Crystal	Symmetry	Method	Result
Ba2CN2BrCl	P1, No. 1	DFT-r2SCAN	conventional cell volume (7 atoms) 181.1 Å³
GaAl2P2Sb	Imm2	DFT-r2SCAN	conventional cell volume (Z = 2) 277.1 Å³; volume per atom 23.09 Å³
WNb2Mo3Co7	R3m, No. 160	MACE-MPA-0 (machine-learned potential)	conventional cell volume (hexagonal axes, Z = 3) 510.4 Å³
WCoCuAl	P4mm, No. 99	DFT-PBEsol	conventional cell volume 50.24 Å³; number of atoms in the cell 4; volume per atom 12.56 Å³
AgZn2InSe4	P-3m1	HSEsol	conventional cell volume (Z = 2) 371.0 Å³
Ba3RhAs3	Pnma, No. 62	DFT-r2SCAN	conventional cell volume (28 atoms) 872.8 Å³
NaBrF2	R-3m, No. 166	r²SCAN+rVV10	conventional cell volume (hexagonal axes) 211.6 Å³; number of formula units Z 3
smithsonite (zinc(II) carbonate)	R-3c, No. 167	revPBE+D3	conventional cell volume (hexagonal axes, 30 atoms) 289.5 Å³
La8RuIr24Al15	Cmm2, No. 35	DFT-r2SCAN	conventional cell volume 1683 Å³; number of atoms in the cell 96
B5PAs4	R3m	r²SCAN-L	conventional cell volume (hexagonal axes, Z = 3) 400.7 Å³; volume per atom 13.36 Å³
MnIBr	P2/m, No. 10	r²SCAN+rVV10	conventional cell volume (Z = 2) 180.9 Å³
SrNiZnSi2	I-4m2	DFT-PBEsol	conventional cell volume 169.2 Å³; number of formula units Z 2